DFT results

r²SCAN+U run on Cr2NbV3P6O24 (#1) finished: cell volume (Z = 1) = 449.3 Å³
r²SCAN+rVV10 run on NiFeZr2Sb2 (#122) finished: cell volume (Z = 4) = 447.6 Å³
DFT-PBEsol run on ordered In0.5Al0.25Ga0.25P0.25As0.75 (#8) finished: cell volume (16 atoms) = 394.1 Å³, volume per atom = 24.63 Å³
DFT-PBE run on NiZnPCl (#119) finished: cell volume (16 atoms) = 273.0 Å³, volume per atom = 17.06 Å³
DFT-r2SCAN run on MnBa2S3F2 (#62) finished: cell volume = 727.0 Å³, number of formula units Z = 4, volume per atom = 22.72 Å³
DFT-r2SCAN run on SrMgAg2 (Pnma) finished: cell volume (Z = 4) = 407.7 Å³, volume per atom = 25.48 Å³
DFT-r2SCAN run on TlV4BaAs4 (#123) finished: cell volume = 222.4 Å³, number of formula units Z = 1
DFT-r2SCAN run on MnO2 (#61) finished: cell volume = 229.2 Å³, number of atoms in the cell = 24
r²SCAN+rVV10 run on Be2MgTe3 (#9) finished: cell volume = 619.2 Å³, number of formula units Z = 4
HSEsol run on PtRbCsCl4Br2 (#119) finished: cell volume = 536.2 Å³, number of formula units Z = 2
DFT-r2SCAN run on Mg3Ag6Ga2 (C2/m) finished: cell volume = 397.5 Å³, number of atoms in the cell = 22, volume per atom = 18.07 Å³
DFT-PBEsol run on Al4CuNi3 (#166) finished: cell volume (hexagonal axes, Z = 3) = 287.6 Å³
r²SCAN+rVV10 run on AgBaSb (#194) finished: cell volume (Z = 2) = 187.0 Å³
DFT-HSE06 run on In2Ga2Al2SbAs5 (P1) finished: cell volume (12 atoms) = 307.3 Å³
HSEsol run on rutile GeO2 finished: cell volume = 54.48 Å³, number of formula units Z = 2
DFT-r2SCAN run on Al6Sb5As (#8) finished: cell volume = 680.2 Å³, number of atoms in the cell = 24
DFT-r2SCAN run on rock-salt SrSe (Fm-3m) finished: cell volume = 246.9 Å³, number of formula units Z = 4
DFT-PBEsol run on RuZr2Ti (#139) finished: cell volume (16 atoms) = 288.3 Å³
PET-MAD-S 1.6 (machine-learned potential) run on Ga2Al5P4Bi3 (#160) finished: cell volume (hexagonal axes) = 1051 Å³, number of formula units Z = 3, volume per atom = 25.03 Å³
r²SCAN+rVV10 run on Mn2Fr2BrCl5 (#38) (remark: not the ground state) finished: cell volume = 586.8 Å³, number of formula units Z = 2
DFT-HSE06 run on Pd (R-3m) finished: cell volume (hexagonal axes, 9 atoms) = 134.6 Å³
r²SCAN+rVV10 run on V5SbO15 (P4/n) finished: cell volume (42 atoms) = 494.8 Å³
DFT-r2SCAN run on Mn3GaN (Pm-3m) finished: cell volume (Z = 1) = 63.40 Å³
vdW-DF-cx run on Hg3Cs2I8 (#8) finished: cell volume (26 atoms) = 1146 Å³